Simulation summary

With HSE06+D3, we obtain for Bi2Se3 (space group No. 12) a conventional cell volume (20 atoms) of 577.8 Å³.
With PBE+U, we obtain for W2MnO6 (space group No. 1) a volume of the conventional unit cell (27 atoms) of 337.0 Å³.
Calculations on ZrZn2 (space group No. 194) with r²SCAN yield a cell volume V of 199.1 Å³ and a number of formula units Z of 4.
Calculations on BSF (space group No. 11) with LDA yield a unit cell volume (Z = 2) of 84.22 Å³ and a volume per atom of 14.04 Å³.
With PET-OMat-S (machine-learned potential), we obtain for BSb (space group P42/mnm) a cell volume V of 154.9 Å³ and a number of formula units Z of 4.
Calculations on HCdOF (space group No. 62) with HSE yield a unit cell volume of 196.5 Å³ and a number of formula units Z of 4.
With GGA-PBEsol, we obtain for KVN2 (space group No. 227) a volume of the unit cell of 551.3 Å³, a number of atoms in the cell of 32 and a volume per atom of 17.23 Å³.
Calculations on V2TaNbC4 (space group No. 123) with GGA-PBEsol yield a unit cell volume (8 atoms) of 80.06 Å³.
Calculations on YC2 (space group No. 12) with PET-OMat-S (machine-learned potential) yield a unit-cell volume (12 atoms) of 159.1 Å³.
Calculations on YCu2Al5 (space group No. 71) with r²SCAN yield a volume of the conventional unit cell of 267.0 Å³ and a number of atoms in the cell of 16.
With rMS-RPBEl, we obtain for Ti2HfC3 (space group Immm) a cell volume V (12 atoms) of 132.4 Å³ and a volume per atom of 11.03 Å³.
Calculations on NaAgCl2 (space group P3m1) with PET-MAD-S 1.6 (machine-learned potential) yield a unit cell volume of 261.9 Å³ and a number of atoms in the cell of 12.
Calculations on KScO2 (space group No. 194) with r²SCAN+D3(BJ)-ATM yield a conventional cell volume (Z = 2) of 107.9 Å³.
Calculations on Ba6Pt3Au (space group No. 11) with r²SCAN yield a cell volume of 752.4 Å³, a number of formula units Z of 2 and a volume per atom of 37.62 Å³.
With r²SCAN+rVV10, we obtain for SrAu4Zn (space group No. 65) a conventional cell volume (12 atoms) of 243.0 Å³ and a volume per atom of 20.25 Å³.
Calculations on Ca4AgAuCu8As6 (space group I-42m) with r²SCAN yield a cell volume V of 708.3 Å³ and a number of atoms in the cell of 40.
Calculations on Nb3TiO8 (space group Cmmm) with r²SCAN yield a unit cell volume of 275.0 Å³ and a number of atoms in the cell of 24.
Calculations on As4Se3 (space group R-3m) with vdW-DF3-opt1 yield a volume of the unit cell (hexagonal axes) of 469.4 Å³ and a number of atoms in the cell of 21.
With PET-MAD-S 1.6 (machine-learned potential), we obtain for CdSnF6 (space group Fm-3m) a unit cell volume (32 atoms) of 584.5 Å³ and a volume per atom of 18.27 Å³.
Calculations on 4H-SiC (space group P63mc) with LDA yield a cell volume V of 81.70 Å³, a number of atoms in the cell of 8 and a volume per atom of 10.21 Å³.
Calculations on AlMo3Si2ON8H3 (space group No. 156) with r²SCAN+D4 yield a cell volume V (18 atoms) of 175.3 Å³.
With GGA-PBE, we obtain for LaGa3 (space group No. 194) a unit cell volume (Z = 2) of 175.4 Å³.
Calculations on Zr6VSb2 (space group P-62m) with HSE yield a unit cell volume of 194.6 Å³ and a number of atoms in the cell of 9.
Calculations on Ti3Ru (space group No. 71) with r²SCAN yield a unit cell volume (Z = 2) of 125.4 Å³.
With r²SCAN+U, we obtain for LiMgZnCoMn2O8 (space group No. 19) a conventional cell volume of 547.1 Å³ and a number of atoms in the cell of 56.
Calculations on Sr3Ti2Nb2O12 (space group R3) with r²SCAN yield a conventional cell volume (hexagonal axes) of 734.2 Å³, a number of formula units Z of 3 and a volume per atom of 12.88 Å³.
Calculations on Sc2TcRu (space group Fm-3m) with GGA-PBEsol yield a conventional cell volume (16 atoms) of 258.2 Å³ and a volume per atom of 16.14 Å³.
Calculations on K2(OH)Br (space group No. 11) with r²SCAN yield a cell volume V (Z = 2) of 229.4 Å³ and a volume per atom of 22.94 Å³.
With GGA-PBE, we obtain for TiMoCo4 (space group No. 187) a unit cell volume of 145.9 Å³ and a number of atoms in the cell of 12.
Calculations on GeBiTe3 (space group No. 162) with PET-MAD-S 1.6+D3(BJ) (machine-learned potential) yield a unit-cell volume of 332.7 Å³ and a number of formula units Z of 2.
Calculations on MgPd2Ag (space group No. 123) with GGA-PBEsol yield a unit cell volume of 61.91 Å³, a number of formula units Z of 1 and a volume per atom of 15.48 Å³.
Calculations on B5AlP5As (space group P3m1) with PET-OMAD-S (machine-learned potential) yield a cell volume (Z = 1) of 157.4 Å³ and a volume per atom of 13.11 Å³.